Simulation summary

rutile O₂V by PBEsol -> unit cell volume (Z = 2) 57.83 Å³